{"compound": "K2NiF4-type potassium tetrafluorocobaltate(II)", "method": "HSE06", "unit-cell volume [Å³]": 219.8, "number of atoms in the cell": 14, "volume per atom [Å³]": 15.70}
{"compound": "GeU3", "space_group": "Pm-3m", "method": "r2SCAN", "unit cell volume (Z = 1) [Å³]": 78.88, "volume per atom [Å³]": 19.72}
{"compound": "Bi2CsLiMg2", "space_group": "P4/nmm", "method": "HSEsol", "unit cell volume (12 atoms) [Å³]": 373.9, "volume per atom [Å³]": 31.16}
{"compound": "CdZn2Se3", "space_group": "Imm2", "method": "optB86b-vdW", "volume of the conventional unit cell [Å³]": 298.9, "number of formula units Z": 2, "volume per atom [Å³]": 24.91}
{"compound": "calcium hexafluoroplumbate (CaPbF6)", "space_group": "R-3", "method": "r2SCAN", "unit cell volume (hexagonal axes) [Å³]": 406.3, "number of formula units Z": 3}
{"compound": "Ba2BeH6", "space_group": "I-42m", "method": "r2SCAN", "cell volume (Z = 2) [Å³]": 296.8}
{"compound": "HfLi2N2", "space_group": "P-3m1", "method": "PBE", "unit cell volume (Z = 1) [Å³]": 50.16, "volume per atom [Å³]": 10.03}
{"compound": "Li2SbO4", "space_group": "Imma", "method": "PBE", "volume of the unit cell [Å³]": 315.3, "number of formula units Z": 4}
{"compound": "Au2CeSi2", "space_group": "I4/mmm", "method": "PET-OMat-S (machine-learned potential)", "unit cell volume (10 atoms) [Å³]": 194.0}
{"compound": "BaSiSnSrZn2", "space_group": "P3m1", "method": "MACE-MPA-0 (machine-learned potential)", "unit cell volume [Å³]": 169.1, "number of formula units Z": 1}
{"compound": "AlGeRu2", "space_group": "P4/mmm", "method": "LDA", "cell volume V [Å³]": 52.33, "number of atoms in the cell": 4, "volume per atom [Å³]": 13.08}
{"compound": "Cu3Ni4", "space_group": "R3", "method": "r2SCAN", "volume of the unit cell (hexagonal axes, Z = 3) [Å³]": 227.9}
{"compound": "Ag14O37Sb12", "space_group": "Imm2", "method": "r2SCAN", "unit cell volume [Å³]": 1657, "number of formula units Z": 2, "volume per atom [Å³]": 13.15}
{"compound": "silver zinc phosphate (AgZnPO4)", "space_group": "I-4", "method": "HSE06", "unit cell volume (14 atoms) [Å³]": 202.4, "volume per atom [Å³]": 14.46}
{"compound": "Nb5CN4", "space_group": "R-3m", "method": "PBEsol", "volume of the unit cell (hexagonal axes) [Å³]": 320.9, "number of atoms in the cell": 30, "volume per atom [Å³]": 10.70}
{"compound": "Al2Ga2N5Sc", "space_group": "R3m", "method": "SevenNet-l3i5 (machine-learned potential)", "volume of the conventional unit cell (hexagonal axes) [Å³]": 357.6, "number of formula units Z": 3}
{"compound": "AgBeN", "space_group": "P21/c", "method": "PBEsol", "volume of the conventional unit cell (Z = 4) [Å³]": 137.5, "volume per atom [Å³]": 11.46}
{"compound": "CuGaRhO4", "space_group": "P4122", "method": "r2SCAN+U", "volume of the unit cell (Z = 4) [Å³]": 295.4}
{"compound": "Y3Ni2Au", "space_group": "P4/mmm", "method": "PBEsol", "cell volume (Z = 1) [Å³]": 119.1}
{"compound": "La2Se3", "space_group": "Fddd", "method": "HSE06", "cell volume V [Å³]": 2812, "number of formula units Z": 16}
{"compound": "gallium niobate (GaNbO4)", "space_group": "Cmmm", "method": "r2SCAN", "unit cell volume (Z = 2) [Å³]": 130.6}
{"compound": "AuCa4Cu", "space_group": "I422", "method": "HSE06", "volume of the conventional unit cell [Å³]": 361.1, "number of formula units Z": 2}
{"compound": "ZrGeSb", "space_group": "P4/nmm", "method": "r2SCAN", "conventional cell volume (6 atoms) [Å³]": 127.1, "volume per atom [Å³]": 21.18}
{"compound": "PbSe2Sn", "space_group": "R-3m", "method": "PBE", "unit cell volume (hexagonal axes, 12 atoms) [Å³]": 345.4, "volume per atom [Å³]": 28.78}
{"compound": "GeSi3C3Sn", "space_group": "R3m", "method": "r2SCAN+SOC", "cell volume (hexagonal axes) [Å³]": 336.7, "number of formula units Z": 3}
{"compound": "Sr3CaO4", "space_group": "Pm-3m", "method": "r2SCAN", "cell volume V [Å³]": 132.0, "number of atoms in the cell": 8, "volume per atom [Å³]": 16.50}
{"compound": "CrGaS3", "space_group": "Cmc21", "method": "rev-vdW-DF2", "unit-cell volume (Z = 4) [Å³]": 382.4}
{"compound": "Ni2Te", "space_group": "Cmcm", "method": "rVV10", "unit cell volume (12 atoms) [Å³]": 218.1}
{"compound": "NaBaHfBiO6", "space_group": "F-43m", "method": "PBE", "volume of the unit cell (40 atoms) [Å³]": 592.3}
{"compound": "CaCdO3TeV", "space_group": "P21", "method": "r2SCAN", "unit cell volume (42 atoms) [Å³]": 849.2, "volume per atom [Å³]": 20.22}
{"compound": "MoNb", "space_group": "Pm-3m", "method": "r2SCAN", "volume of the unit cell (Z = 1) [Å³]": 33.36}
{"compound": "Ti2W", "space_group": "P-3m1", "method": "PET-OMAD-S (machine-learned potential)", "unit cell volume [Å³]": 47.42, "number of atoms in the cell": 3}